Simulation summary

* monoclinic C₂S₅SeTl₄ (C2): r2SCAN unit-cell volume 626.2 Å³, number of formula units Z 2
* tetragonal lanthanum nickel silver phosphide La₂Ni₄AgP₃ (P4̄m2): r2SCAN unit-cell volume 160.3 Å³, number of atoms in the cell 10
* monoclinic Ca₂Cs₄STe₃ (Cm): HSE06 unit-cell volume 953.8 Å³, number of atoms in the cell 20, volume per atom 47.69 Å³
* tetragonal intermetallic AlPb (P4/mmm): r2SCAN+rVV10 unit-cell volume 48.86 Å³, number of atoms in the cell 2
* rhombohedral sodium copper niobium sulfide NaCuNb₂S₄ (R3̄m): r2SCAN unit-cell volume (hexagonal axes) 430.3 Å³, number of atoms in the cell 24
* cubic intermetallic ZrAgZn₂ (Fm3̄m): mBEEF unit-cell volume (Z = 4) 267.7 Å³
* tetragonal cesium lithium fluoride CsLi₂F₃ (I4/mmm): PBEsol unit-cell volume (12 atoms) 159.1 Å³
* cubic intermetallic Hf₂AgGa (Fm3̄m): r2SCAN+rVV10 unit-cell volume (Z = 4) 296.3 Å³, volume per atom 18.52 Å³
* cubic gadolinium magnesium osmium hydride GdMgOsH₆ (F4̄3m): r2SCAN unit-cell volume 340.6 Å³, number of atoms in the cell 36
* orthorhombic zirconium aluminum arsenide Zr₂AlAs (Amm2): r2SCAN unit-cell volume (8 atoms) 151.0 Å³, volume per atom 18.88 Å³
* hexagonal titanium indium nitride Ti₃InN₂ (P6₃/mmc): r2SCAN+D3(BJ) unit-cell volume (12 atoms) 149.7 Å³
* triclinic CoGeMoSe₆ (P1): r2SCAN+rVV10 unit-cell volume 1214 Å³, number of formula units Z 6
* trigonal erbium chromium fluoride ErCrF₆ (P312): r2SCAN+U unit-cell volume (Z = 1) 107.7 Å³, volume per atom 13.46 Å³
* orthorhombic CuGeKS₃ (P222₁): r2SCAN unit-cell volume (12 atoms) 255.2 Å³
* ErPtBi (F-43m): PBE unit-cell volume (Z = 4) 311.5 Å³
* ordered Hf₀.₅Zr₀.₅O₂ (Pm): WC unit-cell volume (6 atoms) 67.10 Å³
* LiNO3 (R3m): PBE unit-cell volume (hexagonal axes, Z = 3) 189.1 Å³
* tetragonal barium metatitanate: PBEsol unit-cell volume (5 atoms) 64.06 Å³
* trigonal Pb₃SSe₂ (P3̄m1): r2SCAN unit-cell volume (6 atoms) 171.1 Å³
* AuCu3-type Pb₃U: r2SCAN unit-cell volume 114.8 Å³, number of atoms in the cell 4
* tetragonal intermetallic BaAg₆Ga₂ (P4/mmm): r2SCAN unit-cell volume 187.2 Å³, number of formula units Z 1
* CuAuAg4 (C2/m): HISS unit-cell volume 201.8 Å³, number of formula units Z 2, volume per atom 16.82 Å³
* tetragonal intermetallic BaScAu (P4/nmm): r2SCAN unit-cell volume 180.9 Å³, number of atoms in the cell 6, volume per atom 30.15 Å³
* MgO (P63/mmc): PET-OMAD-S (machine-learned potential) unit-cell volume 71.17 Å³, number of formula units Z 2, volume per atom 17.79 Å³
* Hg4MgS5 (R-3m): HSE06 unit-cell volume (hexagonal axes) 609.2 Å³, number of formula units Z 3, volume per atom 20.31 Å³
* orthorhombic strontium indium silicide Sr₂InSi (Amm2): r2SCAN unit-cell volume 256.6 Å³, number of atoms in the cell 8
* cubic O₆Ra₂SeZn (Fm3̄m): PBEsol unit-cell volume 528.3 Å³, number of formula units Z 4
* tetragonal intermetallic Ti₂RuCu (P4/mmm): r2SCAN unit-cell volume 57.35 Å³, number of atoms in the cell 4
* VFe2Sn (Ama2): MACE-MPA-0 (machine-learned potential) unit-cell volume 229.4 Å³, number of atoms in the cell 16
* hexagonal intermetallic TbMgPd (P6̄2m): r2SCAN unit-cell volume (Z = 3) 194.4 Å³, volume per atom 21.60 Å³
* FePd2Au (I4/mmm): r2SCAN unit-cell volume (8 atoms) 120.2 Å³
* rhombohedral AsLaOZn (R3̄m): MACE-MPA-0 (machine-learned potential) unit-cell volume (hexagonal axes, Z = 6) 469.3 Å³